First-principles data

Q: What does rVV10 give for C6H12O2 (P-1)?
A: The cell volume V (40 atoms) is 326.4 Å³.

Q: What does MEAM (force field) give for hcp Li (P6_3/mmc, no. 194)?
A: The cell volume V is 42.52 Å³, the number of atoms in the cell is 2 and the volume per atom is 21.26 Å³.

Q: What does rMS-RPBEl give for MnAu3NaTe4 (P-43m, no. 215)?
A: The cell volume V is 272.8 Å³ and the number of formula units Z is 1.

Task: estimate the r2SCAN+D3(BJ)-ATM result for RbSbF6 (R-3, no. 148).
Answer: cell volume V (hexagonal axes, 24 atoms) 378.0 Å³

Task: estimate the DFT-PBEsol result for SiO2 (Fd-3m, no. 227).
Answer: cell volume V 417.5 Å³ and number of formula units Z 8

Task: estimate the DFT-r2SCAN result for Ir2Al8Ge (C2/m).
Answer: cell volume V 341.6 Å³ and number of formula units Z 2

Task: estimate the SevenNet-0 (machine-learned potential) result for Mg6TiO8 (Fm-3m).
Answer: cell volume V (Z = 4) 622.1 Å³

Q: What does PET-MAD-S 1.6 (machine-learned potential) give for Al2In4AsSb5 (P3m1, no. 156)?
A: The cell volume V (Z = 1) is 383.6 Å³.